Computed values

AM05 predicts that NaAgGa2Te4 (I-4, #82) (remark: doubtful: the cell and its end members may not have kept one structure) has an AgGaTe2–NaGaTe2 mixing energy (I-42d endmembers as reference) of 22.55 meV per atom.